Calculated properties

Compound, Space group, Functional, Remark, Magnetic moment [μB/formula unit]
Mn5Ir, "Cmmm, orthorhombic", DFT-PBEsol, -, 0.00
Heusler Pd2MnSn, -, BEEF-vdW, -, 4.30
Mg3TeO6 (magnesium orthotellurate), "R-3, rhombohedral", DFT (r2SCAN), -, 0.00
thortveitite-type Mn2P2O7, C2/m, r²SCAN+D4, in its own antiferromagnetic order, 0.00
RbCdCo2Br8, "R-3, rhombohedral", r²SCAN+U+rVV10, -, 0.00
FeCoO4, "P2/m, monoclinic", DFT (LDA), another spin order may be lower, 2.93
Na2MgUSe4, "P2/m, monoclinic", r²SCAN+rVV10, -, 2.0
MnRe2FeB4, Pm, DFT-PBEsol, another spin order may be lower, 2.92